* PdInBi (space group Cmcm): r2SCAN+rVV10 energy above the hull (EAH) 67 meV atom⁻¹, atomization energy per atom 3.54 eV per atom, DOS(E_F) 0.38 per eV per atom, unrenormalised electronic heat capacity coefficient 2.70 mJ/(mol K²), density ρ 10.26 g/cm³, ΔE_f with SOC -0.313 eV per atom